DFT results

1. K2CuAlSb2 (Ibam): r2SCAN meta-GGA crystallographic density Dx 4.05 g/cm³, E_compound − E_competing phases 77 meV per atom, cohesive energy 2.78 eV atom⁻¹
2. Mn₂O₆Sn (P4₂/mnm, no. 136): DFT (PBE) crystallographic density Dx 5.73 g/cm³, E_compound − E_competing phases 57 meV per atom, cohesive energy 4.90 eV atom⁻¹
3. SSeW (R3̄m, no. 166): r²SCAN+rVV10 crystallographic density Dx 7.99 g/cm³, cohesive energy 5.46 eV atom⁻¹
4. Al₂PdRu (P4/mmm, no. 123): r2SCAN meta-GGA crystallographic density Dx 8.02 g/cm³, cohesive energy 5.29 eV atom⁻¹, DOS at the Fermi level 0.181 per eV per atom
5. Cs₂MgO₆Se₂ (R3̄m, no. 166): r²SCAN+rVV10 crystallographic density Dx 4.80 g/cm³, E_compound − E_competing phases -20 meV per atom, cohesive energy 4.10 eV atom⁻¹
6. CsKTe₂ (Fm3̄m, no. 225): DFT (PBE) crystallographic density Dx 4.11 g/cm³, E_compound − E_competing phases 326 meV per atom, cohesive energy 2.15 eV atom⁻¹, DOS at the Fermi level 1.00 per eV per atom
7. BiBrO₂Ra (I4₁/amd, no. 141): r²SCAN+rVV10 crystallographic density Dx 7.59 g/cm³, E_compound − E_competing phases 7 meV per atom, cohesive energy 4.40 eV atom⁻¹
8. VReBr6 (R-3): r²SCAN+U crystallographic density Dx 5.60 g/cm³
9. As₂Sc₂Se₂Zr (P2₁/m, no. 11): r²SCAN+rVV10 crystallographic density Dx 5.06 g/cm³, E_compound − E_competing phases 68 meV per atom, cohesive energy 5.29 eV atom⁻¹, DOS at the Fermi level 0.09 per eV per atom
10. Pb2SnIF5 (P4mm): optB86b-vdW crystallographic density Dx 7.22 g/cm³, E_compound − E_competing phases -4 meV per atom
11. AsMnNi (P6₃mc, no. 186): r2SCAN meta-GGA crystallographic density Dx 7.23 g/cm³, E_compound − E_competing phases 30 meV per atom, DOS at the Fermi level 0.24 per eV per atom
12. AgSeTl (Pnma, no. 62): r²SCAN+rVV10 crystallographic density Dx 8.99 g/cm³, E_compound − E_competing phases -17 meV per atom, cohesive energy 3.05 eV atom⁻¹; vs observed: density 8.93 g/cm³ (TiNiSi type, X-ray diffraction)
13. NiCN2 (P63/mmc): r²SCAN+rVV10 crystallographic density Dx 4.24 g/cm³, E_compound − E_competing phases 26 meV per atom, cohesive energy 5.55 eV atom⁻¹
14. AlMoTi₂ (Fm3̄m, no. 225): r2SCAN meta-GGA crystallographic density Dx 5.72 g/cm³, cohesive energy 5.00 eV atom⁻¹, DOS at the Fermi level 0.74 per eV per atom
15. Mo3S4Br4 (R3m): r²SCAN+D4 crystallographic density Dx 4.81 g/cm³, E_compound − E_competing phases -12 meV per atom
16. MgMoO₆Sr₂ (P2₁/c, no. 14): r²SCAN+U crystallographic density Dx 5.28 g/cm³
17. Cl₂NbSe₂ (C2/m, no. 12): r²SCAN+D4 crystallographic density Dx 4.49 g/cm³, E_compound − E_competing phases -4 meV per atom
18. Tl6SnI10 (P-31c): r2SCAN meta-GGA crystallographic density Dx 6.47 g/cm³, E_compound − E_competing phases 12 meV per atom, cohesive energy 2.32 eV atom⁻¹
19. CsLuTe2 (P63/mmc): r2SCAN meta-GGA crystallographic density Dx 6.06 g/cm³, E_compound − E_competing phases 18 meV per atom, cohesive energy 3.94 eV atom⁻¹
20. CuK₃O₉Te₂ (Cmcm, no. 63): r2SCAN meta-GGA crystallographic density Dx 4.86 g/cm³, E_compound − E_competing phases 89 meV per atom, cohesive energy 3.68 eV atom⁻¹, DOS at the Fermi level 0.30 per eV per atom
21. LiSmS2 (R-3m): vdW-DF-cx crystallographic density Dx 4.37 g/cm³, E_compound − E_competing phases 43 meV per atom
22. perovskite CaCoH₃, ISPIN = 1: r2SCAN meta-GGA crystallographic density Dx 4.05 g/cm³, cohesive energy 3.18 eV atom⁻¹, DOS at the Fermi level 0.283 per eV per atom
23. BaCl₁₀Pb₄ (R3̄m, no. 166): r²SCAN+rVV10 crystallographic density Dx 5.06 g/cm³, E_compound − E_competing phases 34 meV per atom, cohesive energy 3.59 eV atom⁻¹
24. Al₃Ba₂CaSi₃ (P3̄1m, no. 162): r2SCAN meta-GGA crystallographic density Dx 3.39 g/cm³, E_compound − E_competing phases 21 meV per atom, cohesive energy 3.88 eV atom⁻¹, DOS at the Fermi level 0.46 per eV per atom